Compound & Symmetry & Method & Bulk modulus [GPa] \\
\hline
monoclinic CuF$_2$ & - & r2SCAN & 84 \\
cubic ZnZr$_3$ & Pm-3n & r2SCAN & 100 \\